Mn2FeSi (space group I4/mmm) by r²SCAN -> volume per atom 12 Å³ per atom
GaNb4Te8 (space group #160) by r2SCAN+rVV10 -> electron effective mass in the ab plane 0.97 m0, electron m* (∥ c) 1.7 m0
Cs2MgPu2Se6 (space group C2/m) by r2SCAN+rVV10 -> site-projected magnetic moment of Pu 4.18 μB
6H-SiC(0001) contacted by ErGa2 by r²SCAN -> interfacial energy 1.60 J/m^2
BaLaAuSe2S (space group #63), hole-type charge carriers by r2SCAN+SOC -> Seebeck coefficient α for a doping density of 1e+18/cm³ at 600 K 584 μV/K, Seebeck coefficient α for a doping density of 1e+19/cm³ at 600 K 389 μV/K, Seebeck coefficient α for a doping density of 1e+20/cm³ at 600 K 215 μV/K, Seebeck coefficient α for a doping density of 1e+21/cm³ at 600 K 109 μV/K
Ta2AuAl3 (space group #194) by r²SCAN -> main component Vzz of the EFG tensor at Ta -14.4 ×10²¹ V/m², Ta quadrupolar asymmetry parameter ηQ 0.00, modulus of the tantalum nuclear quadrupole coupling e²Qq/h 1101 MHz, max. NQR freq. (Ta) 236 MHz, main component Vzz of the EFG tensor at Al 0.14 ×10²¹ V/m²
CuPbF6 (space group #148) by GGA-PBEsol -> volume per atom 15 Å³ per atom
Pd3Zn2Al (space group P-3m1), Al 2p core level, reference: aluminium, in space group 225 by r²SCAN -> BE relative to EF 72.87 eV, core-level shift (CLS) 0.17 eV, initial-state CLS -0.08 eV, BE shift due to core-hole screening 0.25 eV
La2TiVO6 (space group #14) by r2SCAN+SOC -> V orbital moment for magnetization along the b axis -0.024 μB
Ca2MgSnCl8 (space group P2/m) by r2SCAN+rVV10 -> hole effective mass at 6° from [101] 9.2 m0, hole effective mass perpendicular to that direction 0.72 m0
HgCdTe (Hg fraction 0.114) (space group #216), random substitutional alloy by r2SCAN+rVV10 -> mean Hg–Te NN distance 2.83 Å, mean Cd–Te NN distance 2.82 Å
BaCaHgSb2 (space group #36) by r2SCAN+rVV10 -> electron DOS mass mde 0.48 m0, conduction-band effective DOS at 300 K 8.4e+18 cm^-3, energy separation to the next conduction band 0.33 eV, effective mass of holes 0.26 m0, hole DOS effective mass 0.30 m0, VB effective density of states at 300 K 4.1e+18 cm^-3